crystal & symmetry & case & theory & remark & result \\
\hline
Mg$_4$Pt$_5$Ti & P4/mmm & - & r2SCAN meta-GGA & - & bare Drude plasma energy 5.36 eV; minimum Drude plasma frequency over polarization directions 5.01 eV; lowest bulk plasmon energy 16.22 eV; −ε$_1$/ε$_2$ at 633 nm 0.56; total solar absorptance of an opaque surface 32 %; daylight transmittance of a 10 nm film 27 % \\
Ge$_3$LiSr$_2$ & Fmmm & electron carriers & r²SCAN+SOC & The undoped crystal's own electrons and holes change the coefficient by 10 μV/K or more up to 10²¹ per cm³ at 300 K, up to 10²¹ at 600 K and up to 10²¹ at 900 K, and the second set's often at heavier doping and lower temperature too. Those values hang on the overlap, and on giving electrons and holes the same relaxation time. r2SCAN can close a real gap. HSE06 gives these bands no gap & thermoelectric power at 900 K and a carrier density of 1e+18 cm⁻³ -28 uV/K; thermoelectric power at 900 K and a carrier density of 1e+19 cm⁻³ -29 uV/K; thermoelectric power at 900 K and a carrier density of 1e+20 cm⁻³ -32 uV/K; thermoelectric power at 900 K and a carrier density of 1e+21 cm⁻³ -54 uV/K \\
GaRuO3 & P2/c & - & r2SCAN meta-GGA & - & density 7.19 g/cm³; formation energy ΔE$_{cp}$ relative to the most competing phases 110 meV per atom; cohesive energy E$_c$ 5.00 eV per atom \\
stannite-type Cu$_2$GeS$_4$Zn & - & - & r2SCAN meta-GGA & - & Kurtz–Perry effective second-harmonic generation coefficient d$_{KP}$ 38.6 pm/V; max. d$_{SHG}$ (all polarizations parallel) 52.7 pm/V; nonlinear optical Miller delta δ$_M$ 0.107 pm/V \\
C$_{11}$H$_{11}$BF$_2$O$_3$S & P$\bar{1}$ & - & r²SCAN+SOC & - & spin-orbit-induced spin splitting in the valence band 0.00 meV; linear-in-k valence-band spin-splitting parameter 0.00 eV Å; conduction-band spin splitting 0.00 meV; conduction band spin splitting parameter α$_c$ 0.00 eV Å \\
Bi$_{12}$O$_{20}$Sn & I23 & inner-shell 3d electrons of Sn atoms, reference: white tin, in space group 141 & r2SCAN meta-GGA & - & electron binding energy with the valence band edge E$_v$ taken as zero 484.57 eV; core-level shift -0.33 eV; ΔBE (initial-state contribution) -1.85 eV; final-state contribution to the core-level shift 1.52 eV \\
Al2GeS & I-42d & - & HSE06 with spin-orbit coupling where it matters, averaged at 300 K, over all directions & - & HSE06 mean hole effective mass m$_h$* 0.69 mₑ \\
In$_2$Mg$_5$Sn & Immm & - & r2SCAN meta-GGA & - & second-order elastic constant C$_{44}$ 21.5 GPa; second-order elastic constant C$_{55}$ 20.3 GPa; second-order elastic constant C$_{66}$ 29.5 GPa \\
Pm$_3$Rb$_4$S$_8$Tm & R$\bar{3}$m & - & r²SCAN+rVV10 & - & heat of formation -2.15 eV per atom \\
Cs2MgVF6 & Fm-3m & - & r²SCAN+SOC & - & orbital contribution to the V magnetic moment with spins oriented along the a axis -0.027 μ_B \\
Au2CuPd2Sn & R3m & - & r2SCAN meta-GGA & - & calculated energy gap 0.00 eV \\
half-Heusler BiErPd & - & - & revTPSS & 4f levels left out & calculated energy gap 0.00 eV \\
monolayer molybdenum disulfide/a-AlO$_{1.29}$N$_{0.14}$ interface & - & - & r²SCAN with hybrid band edges & a learned potential made the glass; this method failed its lab check & electron barrier height 2.194 eV; hole barrier height 2.197 eV \\
P63/m Si3N4(10-10) on Fm-3m PbS(100) & - & - & r²SCAN+rVV10 with HSE06 band edges & - & valence-band edge of the film above that of the substrate -2.36 eV \\
AlB$_6$O$_{18}$Sr$_6$Y & R$\bar{3}$ & $\mathrm{F_{O}}$, Wyck. 18f, x/a = 0.01, y/b = 0.26, z/c = 0.2 & r²SCAN with HSE06 band edges & further charges may be stable & zero-phonon energy for hole capture at a centre of charge -1 5.13 eV; lattice reorganization energy λ (h⁺ capture, initial q = -1) 2.65 eV; avg. phonon energy (h⁺ capture at q = -1) 77 meV; lower-bound Huang-Rhys factor for capture of a hole by the defect with charge -1 34.4; classical activation energy for non-radiative capture of a hole by the defect with charge -1 0.58 eV; photoluminescence peak energy for radiative recombination of a valence-band hole with the defect in charge state -1 2.47 eV \\
orthorhombic perovskite CuO$_3$Se & - & - & r2SCAN meta-GGA & - & constant-volume specific heat capacity at 298 K 0.503 kJ/(kg K) \\
Br$_4$RaSr & R$\bar{3}$m & - & optB86b-vdW & - & atomic volume 36.5 A^3/atom \\
BrIK$_4$O & I4mm & - & HSE06 hybrid DFT & - & calculated energy gap 2.37 eV \\
SrMg5Bi4 & P-3m1 & - & r²SCAN+rVV10 & - & G-modulus 19.9 GPa; Young's modulus (Y) 51.3 GPa; Poisson's ratio (μ) 0.29; density 5.86 g/cm³; bulk modulus B 40.1 GPa; elastic anisotropy (universal index) 0.26 \\
Y7In3N2 & Cmmm & - & r2SCAN meta-GGA & - & interband ε$_2$ at 0.5 eV 27; interband ε$_2$ at 0.75 eV 14; interband ε$_2$ at 1 eV 14; interband ε$_2$ at 1.25 eV 18; interband ε$_2$ at 1.5 eV 21; interband ε$_2$ at 2 eV 21 \\
Li6O(AsO4)I & F-43m & - & HSE06 hybrid DFT & - & calculated energy gap 5.34 eV \\
Pm$\bar{3}$m potassium tantalate (110) on a Fm$\bar{3}$m hafnium oxide (110) substrate & - & - & r²SCAN+rVV10 with HSE06 band edges & - & valence-band edge of the film above that of the substrate -0.787 eV; conduction-band edge of the film above that of the substrate -2.79 eV \\
Mg$_8$Ni$_2$Rh & C2/m & - & r2SCAN meta-GGA & - & worst-axis ρ$_{0λ}$ 18.2 ×10⁻¹⁶ Ω m² \\
I$_3$Li$_2$Tl & P$\bar{4}$m2 & under an applied pressure of 4 GPa & r2SCAN meta-GGA & - & minimum optical phonon frequency ω$_{min}$ at the Γ point (imaginary modes negative) 24.31 cm^-1; average high-frequency dielectric constant 4.442; mean long-wavelength refractive index 2.108; birefringence (n$_e$ − n$_o$) -0.083 \\